Calculated properties

crystal  space group  system  theory  result
hexagonal VBaSe₃  -  -  r2SCAN  bulk modulus 45 GPa
Al₁₃Fe₂  P1̄  -  r2SCAN  shear modulus 57.2 GPa; Young's modulus 144 GPa; Poisson ratio 0.26; density 3.44 g/cm³; hydrostatic bulk modulus 99.8 GPa; universal anisotropy index 0.20
Zn₂AgKCl₆  C2/c  -  r²SCAN+rVV10  nearest neighbours (Zn–Cl) 2.23 Å; nearest neighbours (Ag–Cl) 2.52 Å; nearest neighbours (K–Cl) 3.03 Å
Rb2TcI4Cl2  C2/m  -  r²SCAN+rVV10  field gradient Vzz (Rb) -1.30 ×10²¹ V/m²; field gradient's asymmetry (Rb) 0.52; quadrupole coupling size (Rb) 4.21 MHz; highest NQR line (Rb) 2.19 MHz; field gradient Vzz (Tc) -5.26 ×10²¹ V/m²; field gradient's asymmetry (Tc) 0.06
TlLi₂I₃  P4̄m2  under an applied pressure of 1 GPa  PBEsol  lowest optical phonon at the zone centre (negative if imaginary) 22.18 cm⁻¹; mean electronic relative permittivity 4.637; long-wavelength refractive index (mean over directions) 2.153; birefringence (extraordinary less ordinary index) -0.099
NiCeBr₆  P3̄1m  -  r²SCAN+U+rVV10  energy above hull 60 meV/atom; density 4.49 g/cm³
GeS2  I-42d  at 6 GPa  PBEsol  lowest optical phonon at the zone centre (negative if imaginary) 103.2 cm⁻¹; lattice thermal conductivity across the c axis at 300 K 3.996 W/(m K)
Al₃Au₄MgY₂  P4̄m2  -  r2SCAN  interband ε2 (3 eV) 8.4; interband ε2 (5 eV) 7.4
TlLa₃  Pm3̄m  -  r2SCAN  unscreened plasma energy of free electrons 3.41 eV; lowest plasmon 9.59 eV; plasmonic quality −ε1/ε2 at 633 nm 0.48; sunlight absorbed by an opaque piece 35 %; daylight through a 10 nm film 21 %; mean interband ε2 from 800 to 2500 nm 45
Sr2MnSnSe5  Cmc21  -  r²SCAN+rVV10  field gradient Vzz (Mn) 5.18 ×10²¹ V/m²; field gradient's asymmetry (Mn) 0.69; quadrupole coupling size (Mn) 41.3 MHz; highest NQR line (Mn) 11.5 MHz; field gradient Vzz (Sn) -6.28 ×10²¹ V/m²; field gradient's asymmetry (Sn) 0.26
InTi₃  Pm3̄m  -  PBEsol  density of states within about 0.2 eV of the Fermi level 1.030 states/eV per atom; Drude plasma energy (mean over directions) 3.212 eV; resistivity times mean free path, ρλ (mean over directions) 13.40 10⁻¹⁶ Ω m²
BiYO₄  I4₁/amd  -  HSE06  theoretical smallest direct gap 2.546 eV
perovskite holmium orthochromite  -  -  r2SCAN  bulk modulus 214 GPa
Ce₂Cs₅Cl₁₂  C2/m  -  r²SCAN+U  states at the Fermi level per eV per atom of its element (Ce 5d) 0.002; states at the Fermi level per eV per atom of its element (Ce 4f) 5.33; states at the Fermi level per eV per atom of its element (Cl 3p) 0.039
Hf2TiRu3Fe3Ge3  Imm2  -  SevenNet-0 (machine-learned potential)  lowest optical phonon at the zone centre (negative if imaginary) 41.65 cm⁻¹
K2HOCl  P21/m  +2% uniaxial strain along [001]  PBEsol  static permittivity 7.0